- GaCuY$_{2}$Ge$_{2}$ in Pmm2: r²SCAN unit cell volume (Z = 1) 119.8 Å³
- Fe$_{3}$MoSc$_{2}$ in R$\bar{3}$m: r²SCAN unit cell volume (hexagonal axes) 277.4 Å³, number of atoms in the cell 18, volume per atom 15.41 Å³
- MgZnGe2O6 in C2/c: r²SCAN cell volume 441.9 Å³, number of atoms in the cell 40, volume per atom 11.05 Å³
- Al$_{3}$Ta$_{5}$B in P6$_{3}$/mcm: r²SCAN volume of the conventional unit cell (Z = 2) 280.6 Å³, volume per atom 15.59 Å³
- PdCu2Al in P4/mmm: PET-OMAD-S (machine-learned potential) unit-cell volume (Z = 1) 50.95 Å³
- RuMg$_{7}$Tb$_{2}$ in P4/mmm: r²SCAN unit cell volume 228.8 Å³, number of formula units Z 1
- Sn$_{2}$KAs$_{2}$ in R$\bar{3}$m: PBEsol volume of the conventional unit cell (hexagonal axes) 418.1 Å³, number of formula units Z 3
- GaCs$_{6}$BAs$_{4}$ in C2: r²SCAN unit-cell volume 1024 Å³, number of atoms in the cell 24